Calculated properties

compound & space group & system & method & result \\
\hline
Sr$_{3}$ScAs$_{3}$ & Pnma & - & r²SCAN+rVV10 & average volume per atom 29.5 Å³ per atom \\
AuGa$_{2}$AlAs$_{2}$Te$_{2}$ & P$\bar{4}$m2 & - & r²SCAN+rVV10 & formation energy from the elements -0.34 eV per atom \\
BaGe2O5 & Cmce & at 600 K & DFT-r2SCAN & lattice contribution to the thermal conductivity parallel to a 3.5 W/m·K; κ$_{L}$ along b 2.7 W/m·K; c-axis phonon thermal conductivity k$_{ph}$ 1.4 W/m·K \\
β-sodium vanadyl phosphate & - & - & r²SCAN+U & E above hull 32 meV atom⁻¹; theoretical density 3.38 g/cm3 \\
cubic rubidium manganese fluoride (100)/cubic indium phosphide (100) junction & - & - & r²SCAN+rVV10 & work of separation per unit area 0.805 J m⁻²; shortest film–substrate distance 2.20 Å; interfacial dipole 0.250 eV \\
RbTlCeF$_{6}$ & P4$_{2}$nm & - & DFT-r2SCAN & conduction-band density-of-states effective mass 49 m_e; effective conduction band density of states (300 K) 8.7e+21 cm^-3; spacing of the two lowest CBs 0.00 eV; hole effective mass m$_{p}$* 17 m_e; m$_{dh}$* 21 m_e; effective density of states at the valence band edge at room temperature 2.5e+21 cm^-3 \\
Y2SnN & R-3m & - & DFT-r2SCAN & ω$_{p}$ 3.72 eV; rms Fermi velocity ⟨v_F²⟩^(1/2) 6.42 ×10⁵ m/s; ρ$_{0λ}$ product 24.0 ×10⁻¹⁶ Ω m²; smallest intraband plasma frequency 1.94 eV; Drude plasma energy (maximum over directions) 4.34 eV; ρλ along the most favorable axis 18.1 ×10⁻¹⁶ Ω m² \\
Ti$_{5}$PdZn$_{6}$ & Immm & - & DFT-r2SCAN & average volume per atom 15.1 Å³ per atom \\
ScVN$_{2}$ & I4$_{1}$/amd & double counting: following, bands: pbesol, kelvin: 300 & PBEsol+DMFT at 300 K, paramagnetic & band gap of the paramagnetic state from DMFT 0.0 eV; DMFT mass enhancement 2.08; Sommerfeld constant per formula unit calculated within DMFT 11.2 mJ/(mol K²); largest screened local moment along one axis from paramagnetic DMFT 0.52 Bohr magnetons; maximum DMFT instantaneous local moment √⟨m_z²⟩ 1.87 Bohr magnetons \\
MgHgSn$_{2}$As$_{3}$P & P1 & - & HISS & calculated minimum direct band gap 1.036 eV \\
Ca$_{2}$NiTe$_{4}$O$_{10}$Cl$_{2}$ & P$\bar{1}$ & - & r²SCAN+U & 24 component of the elastic stiffness tensor in Voigt notation 9.3 GPa; 25 component of the elastic stiffness tensor in Voigt notation 2.2 GPa; 26 component of the elastic stiffness tensor in Voigt notation 3.5 GPa; 34 component of the elastic stiffness tensor in Voigt notation 2.0 GPa; 35 component of the elastic stiffness tensor in Voigt notation 3.0 GPa; 36 component of the elastic stiffness tensor in Voigt notation 2.1 GPa \\
YCuGa5 & P4/mmm & - & PET-OMat-S (machine-learned potential) & formation energy from the elements -0.33 eV per atom \\